Crystal, Space group, Method, Result
GaSe, "P6_3/mmc, no. 194", PET-MAD-S 1.6 (machine-learned potential), volume of the unit cell (4 atoms) 82.65 Å³; volume per atom 20.66 Å³
CeCo5As3, Cmcm, PBE, volume of the unit cell (Z = 4) 519.1 Å³
TiCuZnGa, "Pmmm, no. 47", r2SCAN, volume of the unit cell 56.60 Å³; number of formula units Z 1
TaW2Ti, Pmmm, EAM (force field), volume of the unit cell (4 atoms) 66.90 Å³
NaInGa4Se8, "P-42m, no. 111", PET-OMAD-S (machine-learned potential), volume of the unit cell 375.1 Å³; number of atoms in the cell 14; volume per atom 26.79 Å³
CaAl2ZrO6, "R32, no. 155", SevenNet-0+D3(BJ) (machine-learned potential), volume of the unit cell (hexagonal axes) 296.5 Å³; number of atoms in the cell 30
Pt2In2Te5, "P-3m1, no. 164", r²SCAN+rVV10, volume of the unit cell (Z = 4) 1003 Å³
Ti4C2SbAs, "P-6m2, no. 187", PET-OMat-S (machine-learned potential), volume of the unit cell (8 atoms) 113.6 Å³
InGaGe, "P6_3/mmc, no. 194", PBEsol, volume of the unit cell (6 atoms) 132.2 Å³; volume per atom 22.04 Å³
K2NaCoCl6, "C2/m, no. 12", r²SCAN+rVV10, volume of the unit cell 467.8 Å³; number of atoms in the cell 20
ScZrRhCu, F-43m, vdW-DF3-opt2, volume of the unit cell 271.5 Å³; number of formula units Z 4; volume per atom 16.97 Å³
WTaS3Te, "P3m1, no. 156", LDA, volume of the unit cell (Z = 1) 113.1 Å³